DFT results

PET-OMat-S (machine-learned potential) run on Cu9NiPt2 [Cmmm] finished: conventional cell volume = 298.1 Å³, number of atoms in the cell = 24, volume per atom = 12.42 Å³
PBE+D4 run on InGaSeTe [R3m] finished: conventional cell volume (hexagonal axes) = 354.1 Å³, number of formula units Z = 3
PBEsol run on In4PAs3 [Pmn21] finished: conventional cell volume = 439.6 Å³, number of atoms in the cell = 16
r2SCAN+U run on Fe2ClF5 [Imm2] finished: conventional cell volume (16 atoms) = 229.3 Å³
PBEsol run on cubic CaTiO3 [Pm-3m] finished: conventional cell volume (5 atoms) = 56.67 Å³
r2SCAN+U run on perovskite NiKF3 [Pm-3m] finished: conventional cell volume = 64.75 Å³, number of formula units Z = 1
PET-OMat-S (machine-learned potential) run on Mg2BaSb2 [P4/nmm] finished: conventional cell volume (10 atoms) = 307.9 Å³, volume per atom = 30.79 Å³
PBE run on TaLaP2Br2 [R-3m] finished: conventional cell volume (hexagonal axes, Z = 3) = 448.8 Å³, volume per atom = 24.93 Å³
SevenNet-l3i5 (machine-learned potential) run on FeW3B8 [P3m1] finished: conventional cell volume (Z = 1) = 107.5 Å³, volume per atom = 8.956 Å³
r2SCAN run on AlRhNb6 [Pm-3] finished: conventional cell volume = 137.4 Å³, number of formula units Z = 1, volume per atom = 17.18 Å³
revPBE run on tetragonal InTe [I4/mcm] finished: conventional cell volume (Z = 8) = 574.6 Å³, volume per atom = 35.91 Å³
r2SCAN run on Co3Lu2O7 [Pnnm] finished: conventional cell volume = 555.4 Å³, number of atoms in the cell = 48, volume per atom = 11.57 Å³